Computed values

* BaS in P6_3/mmc: hybrid DFT (HSE06) calculated band gap E_g 3.07 eV; vs measured: BaS (NaCl type, Fm-3m): band gap 3.81 eV (single crystal, 2 K, indirect, X conduction band to Gamma valence band)
* Pb2VOF6 in C2/c: r²SCAN+U calculated band gap E_g 2.24 eV
* CrN in P63/mmc: DFT (LDA) N(E) within ~0.2 eV of E_F 0.700 states/eV per atom
* CsRu(NH3)6(ClO4)2Cl2 in R-3, 99Ru Mössbauer spectroscopy: r²SCAN+rVV10 ruthenium isomer shift referenced to metallic ruthenium -0.39 mm/s, signed quadrupole coupling constant (QCC) of Ru 1.78 mm/s, V_zz at the Ru nucleus 23.0 ×10²¹ V/m², asymmetry parameter of the electric field gradient at Ru 0.00
* Ca2Zn3Se3TeS in Cm: hybrid DFT (HSE06) average nearest-neighbor distance at the 4-coordinate Ca site 2.923 Å
* LiMo3O4(PO4)3 in P-1: r²SCAN+U shear elastic modulus 32.7 GPa, Young's modulus E 82.5 GPa, Poisson coefficient 0.26, mass density 3.62 g/cm3, bulk modulus (K) 53.2 GPa, A_U 2.1
* Ba3Sr5MnTi7O24 in Cm: r²SCAN+U Bader volume averaged over Ba sites 20.0 Å3, Bader volume averaged over Sr sites 15.5 Å3, Bader volume averaged over Mn sites 6.7 Å3, Bader volume averaged over Ti sites 6.8 Å3, Bader volume averaged over O sites 12.3 Å3
* NiLa3O in Pm-3m: DFT (r2SCAN) frequency of the lowest Γ-point optical mode (negative values denote imaginary frequencies) -61.50 cm-1
* calcium fluoride (111) deposited on hexagonal gallium nitride (0001)A: r²SCAN+rVV10 with HSE06 band edges valence band offset ΔE_v (positive if lower in the substrate) -3.58 eV, conduction band offset ΔE_c (positive if lower in the substrate) 2.71 eV
* PdRuMoO6 in Pc: DFT (r2SCAN) largest local moment 0.81 μ_B, saturation magnetization 0.02 T, magnitude of the spin polarisation P at the Fermi energy 24 %
* SrDy2S4 in Pnma: DFT (r2SCAN) elastic constant C11 89.2 GPa, elastic constant C12 36.6 GPa, elastic constant C13 38.2 GPa, elastic constant C22 134 GPa, elastic constant C23 46.1 GPa, elastic constant C33 124 GPa
* rock-salt AgBr in Fm-3m: DFT (r2SCAN) static k value 12.4; vs measured: static permittivity 12.2 (293 K)
* BaMnTeO6 in P312: r²SCAN + spin-orbit coupling MAE per unit volume 0.045 MJ/m³, anisotropy energy E_ani 0.037 meV per magnetic atom
* Ba2Zn3In4Sn in P-4m2: DFT (r2SCAN) hyperbolic window width 0.00 eV, average imaginary part of the interband relative permittivity (800–2500 nm) 29
* NaLiRaSnSe4 in I-4, +2.4% uniaxial strain along [001]: DFT-PBEsol average volume per atom 28.8 Å³/atom
* Ag2CdGeTeSe3 in Cm: HSE06 + spin-orbit coupling undoped conductivity σ divided by scattering time τ at 600 K 0.0059 ×10¹⁸ per Ω m s, undoped conductivity σ divided by scattering time τ at 900 K 0.096 ×10¹⁸ per Ω m s
* SrSnO3 in Imma, Sn on Sr's site: r²SCAN with HSE06 band edges (remark: further charges may be stable; The perfect crystal gains by a distortion that a defect or a carrier set off in another calculation, so it is probably unstable at 0 K, and these numbers are for the undistorted form) E_ZPL (hole capture, initial charge 0) 2.19 eV, relaxation energy E_rel (hole capture, initial charge 0) 1.07 eV, average phonon energy ⟨ħω⟩ for hole trapping at a defect of charge 0 44 meV, Huang–Rhys factor (lower bound) for hole capture in the 0 charge state 24.4, classical barrier for nonradiative hole capture in charge state 0 0.30 eV, E_em (radiative h⁺ capture, initial charge 0) 1.13 eV
* CrVMoN3 in P3m1, on the lattice of CrVZrN3: PBEsol+DMFT long-time d-shell moment in the paramagnet (maximum over sites) 2.125 μ_B, largest equal-time local magnetic moment of any d shell 2.623 μ_B
* ScCu2Au in Pmmn: DFT (r2SCAN) Fermi-level DOS projected onto Sc 3d orbitals (per eV per Sc atom) 0.77, Fermi-level DOS projected onto Cu 3d orbitals (per eV per Cu atom) 0.081, Fermi-level DOS projected onto Au 5d orbitals (per eV per Au atom) 0.073
* La2Pd4GeSi3 in P-4m2: DFT (r2SCAN) average partial charge on lanthanum by Bader partitioning 1.60 e, average partial charge on palladium by Bader partitioning -0.90 e, average partial charge on germanium by Bader partitioning -0.01 e, average partial charge on silicon by Bader partitioning 0.14 e
* Na4AgVCl8 in Cmmm: r²SCAN+U+rVV10 Néel temperature T_N 0.75 K, molecular-field ordering temperature 1.2 K, paramagnetic Curie temperature θ_p -1.3 K, magnon energy bandwidth 0.37 meV, spin-wave velocity v_sw (maximum) 0.27 km/s, smallest spin wave velocity 0.10 km/s
* HfZrNiP in P2_1/m: DFT (r2SCAN) Fermi-level DOS projected onto Hf 5d orbitals (per eV per Hf atom) 0.71, Fermi-level DOS projected onto Zr 4d orbitals (per eV per Zr atom) 0.96, Fermi-level DOS projected onto Ni 3d orbitals (per eV per Ni atom) 0.52, Fermi-level DOS projected onto P 3p orbitals (per eV per P atom) 0.086
* Y2MnPt4Al3 in P-4m2: DFT (r2SCAN) relative change in magnetic moment per unit volumetric strain, (dM/M)/(dV/V) 0.52, bulk modulus (K) 134 GPa
* Ba3OS2 in P-3m1, (10-11) slab, terminated by half a plane of O, with Ba beneath, from the bulk band edges: r²SCAN+rVV10 CBM depth below vacuum 1.90 eV
* TbOs2Si2 in I4/mmm: DFT (r2SCAN) plasma frequency ω_p 4.84 eV, v_F,rms 5.46 ×10⁵ m/s, product of electrical resistivity ρ and carrier mean free path λ 12.1 ×10⁻¹⁶ Ω m², smallest principal plasma frequency 4.34 eV, ħω_p (max) 5.70 eV, ρλ product along the best axis 9.06 ×10⁻¹⁶ Ω m²
* Ta8Co3Si in P422: DFT (r2SCAN) average volume per atom 15.5 Å³/atom
* Sc3InAlN5 in Imm2: r²SCAN+SOC (remark: doubtful) m_e* 0.63 m0
* SrPdP2O7 in Imma, holes in the valence band: r²SCAN + spin-orbit coupling (remark: The undoped crystal's own electrons and holes change the coefficient by 10 μV/K or more up to 10¹⁹ per cm³ at 900 K, and the second set's often at heavier doping and lower temperature too. Those values hang on the gap, and on giving electrons and holes the same relaxation time. r2SCAN usually makes a gap too narrow. HSE06 gives these bands a gap of 2.55 eV) Seebeck coefficient at 600 K and a carrier concentration of 1e+18 cm⁻³ 694 uV/K, Seebeck coefficient at 600 K and a carrier concentration of 1e+19 cm⁻³ 498 uV/K, Seebeck coefficient at 600 K and a carrier concentration of 1e+20 cm⁻³ 298 uV/K, Seebeck coefficient at 600 K and a carrier concentration of 1e+21 cm⁻³ 84 uV/K
* junction between InAsP (P content 6.25%) and InAsP (P content 31.25%), (001) orientation, at the in-plane lattice constant of InAs: HSE06 + spin-orbit coupling conduction band offset ΔE_c (positive if lower in the first layer) 0.112 eV, valence band offset ΔE_v (positive if lower in the second layer) 0.059 eV, calculated band gap E_g of the first layer 0.340 eV, calculated band gap E_g of the second layer 0.511 eV
* Y2Se2S in P-1: DFT (r2SCAN) mean electronic dielectric constant ε_∞ 5.996, directionally averaged long-wavelength refractive index 2.449
* SrAg3In3 in Pmmn: DFT (r2SCAN) Fermi-level DOS projected onto Sr 4d orbitals (per eV per Sr atom) 0.38, Fermi-level DOS projected onto Ag 4d orbitals (per eV per Ag atom) 0.045, Fermi-level DOS projected onto In 5s orbitals (per eV per In atom) 0.070, Fermi-level DOS projected onto In 5p orbitals (per eV per In atom) 0.41
* La2MnFeO6 in P-1: r²SCAN+U saturation magnetization 0.68 T